Task: estimate the r2SCAN+rVV10 result for monoclinic Ag$_2$AuSbTe$_4$ [P2/m].
Answer: ΔE$_{hull}$ 37 meV atom⁻¹, cohesive energy 2.93 eV per atom, Fermi-level density of states 0.35 per eV per atom, band-structure Sommerfeld coefficient γ$_{band}$ 6.48 mJ/(mol K²), ρ$_{calc}$ 8.24 g/cm^3 and ΔE$_f$ with SOC -0.048 eV per atom

Task: estimate the r2SCAN+rVV10 result for monoclinic Sr$_2$GaGeAs [P2$_1$/m].
Answer: ΔE$_{hull}$ 88 meV atom⁻¹, cohesive energy 3.66 eV per atom, Fermi-level density of states 0.014 per eV per atom, band-structure Sommerfeld coefficient γ$_{band}$ 0.15 mJ/(mol K²) and ρ$_{calc}$ 4.49 g/cm^3